## KGdSiTe4 (P21)
r2SCAN+rVV10 results
zz component of the K electric-field-gradient tensor in its principal axis system: 0.75 ×10²¹ V/m²
asymmetry parameter of the electric field gradient at K: 0.29
modulus of the potassium nuclear quadrupole coupling e²Qq/h: 1.09 MHz
highest nuclear quadrupole resonance frequency of potassium: 0.554 MHz
zz component of the Gd electric-field-gradient tensor in its principal axis system: -6.02 ×10²¹ V/m²
asymmetry parameter of the electric field gradient at Gd: 0.40

## Ag1 Al3 Y2 Zn4 (P-4m2)
r²SCAN results
R(450 nm): 51 %
R(550 nm): 52 %
R(633 nm): 52 %
R(650 nm): 52 %

## (0001) Fe3 Ge2 Zr1 surface (P63/mmc)
RPBE results
E_ads(O) from RPBE: -2.43 eV
E_ads(C) from RPBE: 1.85 eV
DFT-RPBE ΔΔE_ads(C − O): 4.29 eV

## Ba1 O4 Si1 Sr1 (P212121), at a temperature of 600 K
r²SCAN results
lattice component of thermal conductivity (κ_l): 1.1 W/m-K
lattice thermal conductivity κ_l in the absence of isotopic disorder: 1.1 W/m-K
lattice contribution to the thermal conductivity with 100 nm grains: 0.99 W/m-K
lattice thermal diffusivity: 0.41 mm²/s
isochoric volumetric heat capacity: 2.55 MJ/(m³ K)
heat-capacity-weighted anharmonic linewidth-to-frequency ratio in percent: 6.4

## InBr3 (C2/m), holes
HSE06 + SOC results
(S²σ/τ)_max at room temperature: 22 ×10¹⁰ W/(m K² s)
(S²σ/τ)_max at T = 600 K: 29 ×10¹⁰ W/(m K² s)
(S²σ/τ)_max at T = 900 K: 30 ×10¹⁰ W/(m K² s)

## double perovskite strontium yttrium niobate, at a temperature of 600 K
r²SCAN results
frequency at 50% cumulative lattice thermal conductivity for 100 nm grains: 71 cm⁻¹
frequency at 90% cumulative lattice thermal conductivity for 100 nm grains: 239 cm⁻¹

## BrCl (bromine chloride) (Cmcm), hole transport
HSE06 + SOC results
thermoelectric power at 900 K and a carrier density of 1e+18 cm⁻³: 820 μV/K
thermoelectric power at 900 K and a carrier density of 1e+19 cm⁻³: 622 μV/K
thermoelectric power at 900 K and a carrier density of 1e+20 cm⁻³: 425 μV/K
thermoelectric power at 900 K and a carrier density of 1e+21 cm⁻³: 231 μV/K

## Al1 B2 Co1 Fe1 (Amm2)
r²SCAN results
formation energy: -0.27 eV/atom